Computed values

r2SCAN+rVV10 gives AlPSe (space group C2/m, No. 12) (T = 300 K) an a-axis phonon thermal conductivity κ_ph of 2.5 W m-1 K-1, a b-axis lattice thermal conductivity of 26 W m-1 K-1 and a c-axis lattice thermal conductivity of 7.5 W m-1 K-1.
r2SCAN predicts that Sr5Nb4O15 (space group P-3c1, No. 165) (T = 300 K) has a lattice heat conductivity of 2.1 W m-1 K-1, a lattice contribution to thermal conductivity in the isotopically pure limit of 2.1 W m-1 K-1, a lattice thermal conductivity at a crystallite size of 100 nm of 1.8 W m-1 K-1, a lattice contribution to the thermal diffusivity of 0.83 mm²/s, a volumetric heat capacity at constant volume of 2.48 MJ/(m³ K) and a heat-capacity-weighted anharmonic phonon linewidth as a percentage of frequency of 3.7.
r2SCAN predicts that La5InS8 (space group I-4, No. 82) (T = 300 K) has an a-axis phonon thermal conductivity κ_ph of 1.1 W m-1 K-1, a b-axis lattice thermal conductivity of 1.1 W m-1 K-1 and a c-axis lattice thermal conductivity of 1.2 W m-1 K-1.
r2SCAN predicts that LaCuO3 (space group Ama2, No. 40) (T = 300 K) has a lattice heat conductivity of 9.9 W m-1 K-1, a lattice contribution to thermal conductivity in the isotopically pure limit of 9.9 W m-1 K-1, a lattice thermal conductivity at a crystallite size of 100 nm of 5.3 W m-1 K-1, a lattice contribution to the thermal diffusivity of 4.2 mm²/s, a volumetric heat capacity at constant volume of 2.36 MJ/(m³ K) and a heat-capacity-weighted anharmonic phonon linewidth as a percentage of frequency of 1.6.
r2SCAN+U gives Mn5CrO8 (space group C2/m, No. 12) (T = 600 K) a lattice heat conductivity of 6.0 W m-1 K-1, a lattice contribution to thermal conductivity in the isotopically pure limit of 6.0 W m-1 K-1, a lattice thermal conductivity at a crystallite size of 100 nm of 4.5 W m-1 K-1, a lattice contribution to the thermal diffusivity of 1.7 mm²/s, a volumetric heat capacity at constant volume of 3.47 MJ/(m³ K) and a heat-capacity-weighted anharmonic phonon linewidth as a percentage of frequency of 3.4.
r2SCAN+rVV10 gives Ba2ScInS5 (space group Cmc21) (at 600 K) a lattice heat conductivity of 1.1 W m-1 K-1, a lattice contribution to thermal conductivity in the isotopically pure limit of 1.1 W m-1 K-1, a lattice thermal conductivity at a crystallite size of 100 nm of 0.95 W m-1 K-1, a lattice contribution to the thermal diffusivity of 0.71 mm²/s, a volumetric heat capacity at constant volume of 1.59 MJ/(m³ K) and a heat-capacity-weighted anharmonic phonon linewidth as a percentage of frequency of 4.8.
r2SCAN gives BaBe2Si2O7 (space group Pnma, No. 62) (T = 600 K) an a-axis phonon thermal conductivity κ_ph of 2.7 W m-1 K-1, a b-axis lattice thermal conductivity of 2.7 W m-1 K-1 and a c-axis lattice thermal conductivity of 3.1 W m-1 K-1.
r2SCAN gives Sr2(CN2)Cl2 (space group C2/m) (at 300 K) a lattice heat conductivity of 4.2 W m-1 K-1, a lattice contribution to thermal conductivity in the isotopically pure limit of 4.3 W m-1 K-1, a lattice thermal conductivity at a crystallite size of 100 nm of 3.0 W m-1 K-1, a lattice contribution to the thermal diffusivity of 2.7 mm²/s, a volumetric heat capacity at constant volume of 1.58 MJ/(m³ K) and a heat-capacity-weighted anharmonic phonon linewidth as a percentage of frequency of 1.9.
r2SCAN+rVV10 gives MgSn5Te6 (space group C2/m) (at 300 K) an a-axis phonon thermal conductivity κ_ph of 1.3 W m-1 K-1, a b-axis lattice thermal conductivity of 1.2 W m-1 K-1 and a c-axis lattice thermal conductivity of 1.3 W m-1 K-1.
r2SCAN predicts that Sr3CaPtO6 (space group R-3c) (at 600 K) has a lattice heat conductivity of 2.9 W m-1 K-1, a lattice contribution to thermal conductivity in the isotopically pure limit of 2.9 W m-1 K-1, a lattice thermal conductivity at a crystallite size of 100 nm of 2.4 W m-1 K-1, a lattice contribution to the thermal diffusivity of 1.0 mm²/s, a volumetric heat capacity at constant volume of 2.75 MJ/(m³ K) and a heat-capacity-weighted anharmonic phonon linewidth as a percentage of frequency of 3.5.
r2SCAN+rVV10 predicts that Nd2Te3 (neodymium(III) telluride) (space group Pnma, No. 62) (T = 600 K) has an a-axis phonon thermal conductivity κ_ph of 0.99 W m-1 K-1, a b-axis lattice thermal conductivity of 1.3 W m-1 K-1 and a c-axis lattice thermal conductivity of 0.82 W m-1 K-1.
r2SCAN gives Zr2Pt2InSb (space group I-42d, No. 122) (T = 600 K) a lattice heat conductivity of 6.3 W m-1 K-1, a lattice contribution to thermal conductivity in the isotopically pure limit of 6.4 W m-1 K-1, a lattice thermal conductivity at a crystallite size of 100 nm of 4.2 W m-1 K-1, a lattice contribution to the thermal diffusivity of 3.3 mm²/s, a volumetric heat capacity at constant volume of 1.89 MJ/(m³ K) and a heat-capacity-weighted anharmonic phonon linewidth as a percentage of frequency of 0.91.
r2SCAN predicts that AgAlSi3O8 (space group P-1) (at 300 K) has a b-axis lattice thermal conductivity of 1.6 W m-1 K-1 and a c-axis lattice thermal conductivity of 1.4 W m-1 K-1.
r2SCAN gives Hf2NiRuSb2 (space group I-42d, No. 122) (T = 600 K) an a-axis phonon thermal conductivity κ_ph of 5.8 W m-1 K-1, a b-axis lattice thermal conductivity of 5.8 W m-1 K-1 and a c-axis lattice thermal conductivity of 5.4 W m-1 K-1.
r2SCAN gives double perovskite Sr2LuNbO6 (T = 600 K) an a-axis phonon thermal conductivity κ_ph of 1.8 W m-1 K-1, a b-axis lattice thermal conductivity of 1.7 W m-1 K-1 and a c-axis lattice thermal conductivity of 1.8 W m-1 K-1.
r2SCAN+rVV10 predicts that CrSBr (chromium sulfide bromide) (space group Pmmn, No. 59) (T = 300 K) has an a-axis phonon thermal conductivity κ_ph of 20 W m-1 K-1, a b-axis lattice thermal conductivity of 9.9 W m-1 K-1 and a c-axis lattice thermal conductivity of 0.96 W m-1 K-1.
r2SCAN gives Ho2Cu(SO4)2(TeO3)2 (space group P-1, No. 2) (T = 600 K) a lattice heat conductivity of 1.3 W m-1 K-1, a lattice contribution to thermal conductivity in the isotopically pure limit of 1.3 W m-1 K-1, a lattice thermal conductivity at a crystallite size of 100 nm of 1.2 W m-1 K-1, a lattice contribution to the thermal diffusivity of 0.47 mm²/s, a volumetric heat capacity at constant volume of 2.79 MJ/(m³ K) and a heat-capacity-weighted anharmonic phonon linewidth as a percentage of frequency of 5.7.
r2SCAN predicts that alpha-lead dioxide (space group Pbcn, No. 60) (T = 300 K) has an a-axis phonon thermal conductivity κ_ph of 10 W m-1 K-1, a b-axis lattice thermal conductivity of 6.7 W m-1 K-1 and a c-axis lattice thermal conductivity of 9.3 W m-1 K-1.
r2SCAN gives Sr3Ge2O7 (space group I4/mmm, No. 139) (T = 600 K) an a-axis phonon thermal conductivity κ_ph of 4.6 W m-1 K-1, a b-axis lattice thermal conductivity of 4.6 W m-1 K-1 and a c-axis lattice thermal conductivity of 2.9 W m-1 K-1.
r2SCAN+U predicts that CoCr(BO3)2 (space group R-3, No. 148) (T = 300 K) has a lattice heat conductivity of 47 W m-1 K-1, a lattice contribution to thermal conductivity in the isotopically pure limit of 47 W m-1 K-1, a lattice thermal conductivity at a crystallite size of 100 nm of 25 W m-1 K-1, a lattice contribution to the thermal diffusivity of 16 mm²/s, a volumetric heat capacity at constant volume of 2.91 MJ/(m³ K) and a heat-capacity-weighted anharmonic phonon linewidth as a percentage of frequency of 0.62.
r2SCAN gives HoSeF (space group Pnma, No. 62) (T = 300 K) an a-axis phonon thermal conductivity κ_ph of 3.0 W m-1 K-1, a b-axis lattice thermal conductivity of 6.5 W m-1 K-1 and a c-axis lattice thermal conductivity of 3.6 W m-1 K-1.
r2SCAN+rVV10 predicts that GaTe (gallium telluride) (space group R3m, No. 160) (T = 600 K) has a lattice heat conductivity of 5.3 W m-1 K-1, a lattice contribution to thermal conductivity in the isotopically pure limit of 5.4 W m-1 K-1, a lattice thermal conductivity at a crystallite size of 100 nm of 3.3 W m-1 K-1, a lattice contribution to the thermal diffusivity of 3.9 mm²/s, a volumetric heat capacity at constant volume of 1.35 MJ/(m³ K) and a heat-capacity-weighted anharmonic phonon linewidth as a percentage of frequency of 1.7.
r2SCAN+rVV10 predicts that CrVS4 (space group P-6m2, No. 187) (T = 600 K) has a lattice heat conductivity of 22 W m-1 K-1, a lattice contribution to thermal conductivity in the isotopically pure limit of 22 W m-1 K-1, a lattice thermal conductivity at a crystallite size of 100 nm of 14 W m-1 K-1, a lattice contribution to the thermal diffusivity of 9.5 mm²/s, a volumetric heat capacity at constant volume of 2.29 MJ/(m³ K) and a heat-capacity-weighted anharmonic phonon linewidth as a percentage of frequency of 0.96.
r2SCAN gives La2OSeF2 (space group R-3m) (at 300 K) a lattice heat conductivity of 3.4 W m-1 K-1, a lattice contribution to thermal conductivity in the isotopically pure limit of 3.5 W m-1 K-1, a lattice thermal conductivity at a crystallite size of 100 nm of 2.7 W m-1 K-1, a lattice contribution to the thermal diffusivity of 1.7 mm²/s, a volumetric heat capacity at constant volume of 2.02 MJ/(m³ K) and a heat-capacity-weighted anharmonic phonon linewidth as a percentage of frequency of 2.7.
r2SCAN+rVV10 predicts that InSnTe (space group R-3m, No. 166) (T = 600 K) has a lattice heat conductivity of 1.9 W m-1 K-1, a lattice contribution to thermal conductivity in the isotopically pure limit of 1.9 W m-1 K-1, a lattice thermal conductivity at a crystallite size of 100 nm of 1.3 W m-1 K-1, a lattice contribution to the thermal diffusivity of 1.7 mm²/s, a volumetric heat capacity at constant volume of 1.15 MJ/(m³ K) and a heat-capacity-weighted anharmonic phonon linewidth as a percentage of frequency of 3.1.
r2SCAN+U predicts that Mg2NiO3 (space group Immm, No. 71) (T = 600 K) has a lattice heat conductivity of 14 W m-1 K-1, a lattice contribution to thermal conductivity in the isotopically pure limit of 14 W m-1 K-1, a lattice thermal conductivity at a crystallite size of 100 nm of 8.3 W m-1 K-1, a lattice contribution to the thermal diffusivity of 3.4 mm²/s, a volumetric heat capacity at constant volume of 4.17 MJ/(m³ K) and a heat-capacity-weighted anharmonic phonon linewidth as a percentage of frequency of 2.4.
r2SCAN predicts that La2Fe2O3S2 (space group I4/mmm, No. 139) (T = 300 K) has an a-axis phonon thermal conductivity κ_ph of 4.9 W m-1 K-1, a b-axis lattice thermal conductivity of 4.9 W m-1 K-1 and a c-axis lattice thermal conductivity of 1.5 W m-1 K-1.
r2SCAN+rVV10 predicts that SrCaZnSbAs (space group Cmc21) (at 600 K) has a lattice heat conductivity of 1.0 W m-1 K-1, a lattice contribution to thermal conductivity in the isotopically pure limit of 1.0 W m-1 K-1, a lattice thermal conductivity at a crystallite size of 100 nm of 0.85 W m-1 K-1, a lattice contribution to the thermal diffusivity of 0.66 mm²/s, a volumetric heat capacity at constant volume of 1.53 MJ/(m³ K) and a heat-capacity-weighted anharmonic phonon linewidth as a percentage of frequency of 5.3.
r2SCAN+rVV10 gives BaEr2Se4 (space group Pnma) (at 600 K) an a-axis phonon thermal conductivity κ_ph of 0.97 W m-1 K-1, a b-axis lattice thermal conductivity of 1.9 W m-1 K-1 and a c-axis lattice thermal conductivity of 1.1 W m-1 K-1.
r2SCAN predicts that BP (boron phosphide) (space group R-3m, No. 166) (T = 600 K) has a lattice heat conductivity of 140 W m-1 K-1, a lattice contribution to thermal conductivity in the isotopically pure limit of 150 W m-1 K-1, a lattice thermal conductivity at a crystallite size of 100 nm of 63 W m-1 K-1, a lattice contribution to the thermal diffusivity of 46 mm²/s, a volumetric heat capacity at constant volume of 3.03 MJ/(m³ K) and a heat-capacity-weighted anharmonic phonon linewidth as a percentage of frequency of 0.38.
r2SCAN+rVV10 predicts that Ba8Te4Se3S (space group R-3m) (at 300 K) has a lattice heat conductivity of 3.7 W m-1 K-1, a lattice contribution to thermal conductivity in the isotopically pure limit of 3.8 W m-1 K-1, a lattice thermal conductivity at a crystallite size of 100 nm of 2.6 W m-1 K-1, a lattice contribution to the thermal diffusivity of 3.6 mm²/s, a volumetric heat capacity at constant volume of 1.04 MJ/(m³ K) and a heat-capacity-weighted anharmonic phonon linewidth as a percentage of frequency of 1.5.
r2SCAN gives La2MnZrS6 (space group P21/c, No. 14) (T = 300 K) a lattice heat conductivity of 1.6 W m-1 K-1, a lattice contribution to thermal conductivity in the isotopically pure limit of 1.6 W m-1 K-1, a lattice thermal conductivity at a crystallite size of 100 nm of 1.2 W m-1 K-1, a lattice contribution to the thermal diffusivity of 0.93 mm²/s, a volumetric heat capacity at constant volume of 1.69 MJ/(m³ K) and a heat-capacity-weighted anharmonic phonon linewidth as a percentage of frequency of 3.4.